Computed values

PBE gives Pb3IF5 [P4/n] a cell volume (18 atoms) of 375.3 Å³. PBE gives Zr4CoHg [I422] a unit cell volume (Z = 2) of 244.6 Å³. r2SCAN+rVV10 gives GeSe3 [Pna21] a unit-cell volume (16 atoms) of 440.0 Å³. AM05 predicts that SnSrHf2O6 [P4/mmm] has a volume of the unit cell of 137.6 Å³, a number of formula units Z of 1 and a volume per atom of 13.76 Å³. PET-MAD-S 1.6 (machine-learned potential) predicts that AlP3 [R-3m] has a cell volume V (hexagonal axes, 24 atoms) of 411.6 Å³. SevenNet-l3i5 (machine-learned potential) predicts that KRbLi2ZrTe4 [P2] has a unit cell volume (Z = 1) of 320.9 Å³ and a volume per atom of 35.65 Å³. LDA gives CuAu-ordered GaAlAs2 [P-4m2] a unit cell volume (4 atoms) of 88.62 Å³ and a volume per atom of 22.15 Å³. BEEF-vdW predicts that CaCdGa3 [I-4m2] has a unit cell volume (10 atoms) of 223.8 Å³. r2SCAN+U gives La3MoO6 [R-3] a unit cell volume (hexagonal axes) of 991.2 Å³, a number of atoms in the cell of 60 and a volume per atom of 16.52 Å³. r2SCAN+rVV10 gives TlLaCd2Se4 [P-3m1] a cell volume (8 atoms) of 241.4 Å³. r²SCAN gives HfNb2Fe9 [R-3m] a cell volume V (hexagonal axes, Z = 3) of 486.7 Å³. r²SCAN gives TmPd2Si [Pnma] a cell volume V of 272.6 Å³, a number of atoms in the cell of 16 and a volume per atom of 17.04 Å³. PET-OMAD-S (machine-learned potential) predicts that CrB-type yttrium monosilicide [Cmcm] has a cell volume of 168.4 Å³, a number of atoms in the cell of 8 and a volume per atom of 21.05 Å³. PBE predicts that D03-ordered triiron aluminide has a unit cell volume (16 atoms) of 188.9 Å³. PBE gives Au [Fm-3m] a volume of the conventional unit cell (4 atoms) of 72.76 Å³. MACE-MPA-0 (machine-learned potential) gives GaAlO3 [I4/mcm] a unit cell volume (20 atoms) of 192.6 Å³. r2SCAN+rVV10 predicts that PbSn4SeTe4 [I4mm] has a unit cell volume of 630.1 Å³, a number of formula units Z of 2 and a volume per atom of 31.50 Å³. SevenNet-l3i5 (machine-learned potential) gives Co2Cu2Al [I4/mmm] (remark: doubtful: it relaxed to a cell whose proportions differ from the given one's by over 8%) a cell volume of 116.5 Å³, a number of atoms in the cell of 10 and a volume per atom of 11.65 Å³. r²SCAN predicts that Y2ScH3O3 [Imm2] has a unit cell volume (Z = 2) of 205.2 Å³. PBEsol predicts that Nb4W2Si3Ge [Cm] has a unit cell volume of 610.8 Å³ and a number of formula units Z of 4. PBEsol gives silver aluminium diselenide (AgAlSe2) [P-4m2] a cell volume of 96.32 Å³ and a number of formula units Z of 1. r2SCAN+rVV10 predicts that barium zinc fluoride (BaZnF4) [I41/a] has a unit-cell volume (24 atoms) of 391.9 Å³. HISS gives Sc2Pd3ZnSi4 [P-4m2] a conventional cell volume of 157.9 Å³ and a number of atoms in the cell of 10. r2SCAN+U gives BaMoSi2O6 [I4/m] a volume of the unit cell (Z = 4) of 604.4 Å³. r²SCAN gives Cu4Sn7S16 [R3m] a cell volume V (hexagonal axes) of 1716 Å³ and a number of formula units Z of 3. PET-OMat-S (machine-learned potential) predicts that Ca4CuAu3Ga2 [Cm] has a volume of the conventional unit cell of 462.9 Å³ and a number of formula units Z of 2. r²SCAN predicts that KCuScTe3 [Cmcm] has a volume of the unit cell of 718.6 Å³ and a number of formula units Z of 4. r2SCAN+rVV10 predicts that Ca2AuSb [Pnma] has a volume of the conventional unit cell of 444.5 Å³ and a number of atoms in the cell of 16. PBEsol predicts that In3BP3As [P3m1] has a volume of the unit cell (8 atoms) of 180.0 Å³. r²SCAN gives AgSbO3 [Pn-3] a volume of the conventional unit cell of 834.0 Å³ and a number of atoms in the cell of 60. r2SCAN+rVV10 predicts that Ti3Se7 [P-1] has a unit cell volume of 442.6 Å³ and a number of atoms in the cell of 20. r2SCAN+D3(BJ) gives HfSnPtSe6 [R3] a cell volume (hexagonal axes, 27 atoms) of 670.7 Å³ and a volume per atom of 24.84 Å³.